First-principles data

HSE06 predicts that a neutral Mo vacancy in CaMo2O4 [Cmcm] (42-atom cell) has a D(E) averaged from about 0.4 eV below to about 0.4 eV above EF of 0.182 states/eV per atom.
PBEsol gives Nb_Au in A15 Ta3Au (6.25% Nb) a D(E) averaged from about 0.4 eV below to about 0.4 eV above EF of 1.044 states/eV per atom.
PBEsol predicts that Pd2CuNiIn4Bi2 [P3m1, no. 156] (1 + 1 superlattice) has a D(E) averaged from about 0.4 eV below to about 0.4 eV above EF of 0.426 states/eV per atom.
HSE06 predicts that a neutral H interstitial in Pt2B [Fddd] (24-atom cell) has a D(E) averaged from about 0.4 eV below to about 0.4 eV above EF of 0.208 states/eV per atom.